First-principles data

intermetallic MnAuAl2 (space group P4/mmm) was studied in r2SCAN, where its energy above hull (E_hull) equals 118 meV atom⁻¹, its atomisation energy per atom equals 3.76 eV per atom, its electronic density of states at the Fermi level N(E_F) equals 0.31 per eV per atom, its unrenormalized Sommerfeld coefficient γ_0 equals 2.96 mJ/(mol K²), its theoretical density equals 8.51 g/cm^3 and its SOC-corrected formation energy equals -0.311 eV per atom.
intermetallic Co6In5Al (space group Cmmm) was studied in PBEsol+DMFT, where its electronic specific heat coefficient equals 50.03 mJ/(mol K²).
Within r2SCAN, intermetallic SrLa2Ag3 (space group P4/mmm) is found to have an energy above hull (E_hull) of 19 meV atom⁻¹, an atomisation energy per atom of 3.30 eV per atom, an electronic density of states at the Fermi level N(E_F) of 0.79 per eV per atom, an unrenormalized Sommerfeld coefficient γ_0 of 11.10 mJ/(mol K²) and a theoretical density of 6.70 g/cm^3.
Within r2SCAN, TiReSi (space group P-62m) is found to have an energy above hull (E_hull) of 0.0 meV atom⁻¹, an atomisation energy per atom of 6.42 eV per atom, an electronic density of states at the Fermi level N(E_F) of 0.21 per eV per atom, an unrenormalized Sommerfeld coefficient γ_0 of 1.47 mJ/(mol K²), a theoretical density of 10.17 g/cm^3 and a SOC-corrected formation energy of -0.767 eV per atom.
Ti2Mo4In3C3 (titanium molybdenum indium carbide) (space group C2/c) was studied in r2SCAN, where its energy above hull (E_hull) equals 73 meV atom⁻¹, its atomisation energy per atom equals 5.49 eV per atom, its electronic density of states at the Fermi level N(E_F) equals 0.47 per eV per atom, its unrenormalized Sommerfeld coefficient γ_0 equals 13.4 mJ/(mol K²) and its theoretical density equals 8.11 g/cm^3.
Experimentally, GaS (P63/mmc) has a heat capacity of 10.998 cal/(mol K) (298 K). β-gallium(II) sulfide (GaS) (space group P63/mmc) was studied in r²SCAN+rVV10, where its heat capacity at constant volume (50 K) equals 11.4 J/(mol K), its heat capacity at constant volume (100 K) equals 24.6 J/(mol K), its heat capacity at constant volume (200 K) equals 39.4 J/(mol K), its heat capacity at constant volume (298 K) equals 44.6 J/(mol K), its heat capacity at constant volume (600 K) equals 48.4 J/(mol K) and its heat capacity at constant volume (1000 K) equals 49.4 J/(mol K).
Within r²SCAN+rVV10, MnO8Se2 (space group C2/m) is found to have a heat capacity at constant volume (50 K) of 38 J/(mol K), a heat capacity at constant volume (100 K) of 85 J/(mol K), a heat capacity at constant volume (200 K) of 153 J/(mol K), a heat capacity at constant volume (298 K) of 195 J/(mol K), a heat capacity at constant volume (600 K) of 246 J/(mol K) and a heat capacity at constant volume (1000 K) of 263 J/(mol K).
Within PBEsol+DMFT, intermetallic NbRu5CoAl5 (space group I-4m2) is found to have an electronic specific heat coefficient of 17.20 mJ/(mol K²).
Within r2SCAN, intermetallic Zr2TiZn3 (space group P4/mmm) is found to have an energy above hull (E_hull) of 17 meV atom⁻¹, an atomisation energy per atom of 3.70 eV per atom, an electronic density of states at the Fermi level N(E_F) of 0.20 per eV per atom, an unrenormalized Sommerfeld coefficient γ_0 of 2.88 mJ/(mol K²) and a theoretical density of 6.83 g/cm^3.
intermetallic FeZn2Ga (space group I4/mmm) was studied in r2SCAN, where its energy above hull (E_hull) equals 64 meV atom⁻¹, its atomisation energy per atom equals 2.61 eV per atom, its electronic density of states at the Fermi level N(E_F) equals 0.34 per eV per atom, its unrenormalized Sommerfeld coefficient γ_0 equals 3.16 mJ/(mol K²) and its theoretical density equals 8.02 g/cm^3.
intermetallic Co3Sn7 (space group Im-3m) was studied in r2SCAN, where its energy above hull (E_hull) equals 123 meV atom⁻¹, its atomisation energy per atom equals 3.58 eV per atom, its electronic density of states at the Fermi level N(E_F) equals 0.32 per eV per atom, its unrenormalized Sommerfeld coefficient γ_0 equals 7.5 mJ/(mol K²), its theoretical density equals 8.69 g/cm^3 and its SOC-corrected formation energy equals 0.126 eV per atom.
Within r2SCAN, MgCr5S8 (space group I-4m2) is found to have a S_vib(50 K) of 17 J/(mol K), a S_vib(100 K) of 77 J/(mol K), a S_vib(200 K) of 221 J/(mol K), a S_vib(298 K) of 336 J/(mol K), a S_vib(600 K) of 563 J/(mol K) and a S_vib(1000 K) of 738 J/(mol K).